Computed values

Formula & Symmetry & System & Method & Remark & Result \\
\hline
barium superoxide & C2/c & - & r²SCAN & - & plasma frequency 1.31 eV; root-mean-square Fermi velocity 1.63 ×10⁵ m/s; electrical resistivity times electron MFP 50.6 ×10⁻¹⁶ Ω m²; lowest plasma frequency ω$_{p}$ 0.94 eV; maximum plasma energy ħω_p 1.82 eV; resistivity × MFP along the best axis 27.9 ×10⁻¹⁶ Ω m² \\
Al2 Au1 Hf2 & P4/mbm & - & r²SCAN & - & electric field gradient (EFG) V$_{zz}$ at hafnium nuclei -22.1 ×10²¹ V/m²; Hf NQCC (absolute value) 1801 MHz; highest zero-field quadrupole resonance frequency of the Hf nuclei 386 MHz; electric field gradient (EFG) V$_{zz}$ at aluminum nuclei -1.48 ×10²¹ V/m²; electric field gradient asymmetry η at the aluminum nucleus 0.16 \\
Ag1 Ca1 Sb1 & Pnma & Ho-for-Ca substitution, optimal growth conditions for forming the defect & r2SCAN with HSE06 band edges & further charges may be stable & formation energy in the +1 charge state with the Fermi level at the valence band maximum 0.65 eV; formation energy in the 0 charge state with the Fermi level at the valence band maximum 1.05 eV \\
Mg5 O6 V1 & C2/m & - & r²SCAN & - & E$_{form}$ -2.84 eV atom⁻¹ \\
bixbyite diindium trioxide & Ia$\bar{3}$ & Hf-C pair (Hf$_\text{In}$–C$_\text{O}$) & HSE06 & C_O–Hf_In(+7) may not be converged; C_O(+6) may not be converged & pairing energy for C$_\text{O}$ (q = +6) + Hf$_\text{In}$ (q = +1) → (C$_\text{O}$-Hf$_\text{In}$) (q = +7) (energy cost of separating the pair) -2.37 eV \\
Mg4 Sc5 & P6$_{3}$/mcm & - & r²SCAN & - & interband part of Im ε(ω) at a photon energy of 3 eV 9.1; interband part of Im ε(ω) at a photon energy of 5 eV 7.4 \\
Ag1 Cu2 Se4 Ta1 & P$\bar{4}$2m & hole transport & r2SCAN + SOC & - & S (300 K, doping 1e+18 cm⁻³) 527 uV/K; S (300 K, doping 1e+19 cm⁻³) 333 uV/K; S (300 K, doping 1e+20 cm⁻³) 159 uV/K; S (300 K, doping 1e+21 cm⁻³) 58 uV/K \\
Hf1 I6 Li2 & P$\bar{3}$1m & - & r2SCAN+D3(BJ) & - & E$_{form}$ -1.46 eV atom⁻¹ \\
Mg2 Sc2 Ti1 & I4/mmm & - & r²SCAN & - & electric field gradient (EFG) V$_{zz}$ at scandium nuclei -0.29 ×10²¹ V/m²; electric field gradient asymmetry η at the scandium nucleus 0.04; Sc NQCC (absolute value) 1.56 MHz; highest zero-field quadrupole resonance frequency of the Sc nuclei 0.335 MHz; electric field gradient (EFG) V$_{zz}$ at magnesium nuclei -0.02 ×10²¹ V/m²; electric field gradient (EFG) V$_{zz}$ at titanium nuclei 1.29 ×10²¹ V/m² \\
Cl3 La5 O10 Te2 & C2/m & - & r²SCAN & - & electron effective mass along b 0.66 m_0; electron effective mass perpendicular to the ab plane 2.3 m_0; conduction-band effective mass along a 48 m_0 \\
MgPSeS2 & C2/m & F on S's site & r2SCAN+rVV10 with HSE06 band edges & - & ZPL (e⁻ capture at q = 0) 2.21 eV; structural relaxation energy after a defect of charge 0 captures an electron 0.77 eV; mean energy of the phonons coupled to electron capture by a center of charge 0 40 meV; lower bound on the Huang–Rhys factor S for electron capture in charge state 0 19.5; classical energy barrier to non-radiative electron capture by the defect in charge state 0 0.67 eV; peak emission energy E$_{em}$ for electron capture at charge 0 (if radiative) 1.44 eV \\
Ag2 La3 Rh1 & Cmmm & - & r²SCAN & - & volume-normalised absorption cross-section of a small spherical particle in water over 400–700 nm 18 μm²/μm³; volume-normalised absorption cross-section of a small spherical particle in water over 700–1350 nm 8.0 μm²/μm³ \\